Calculated properties

When Y₃Cu₂Pd₂Ga₄ (Cm) (+1.5% biaxial strain in the (001) plane) is calculated with r2SCAN, the maximum first-shell Pd–neighbour separation r_max is 3.112 Å and the strain perpendicular to the (001) plane is -1.815 %.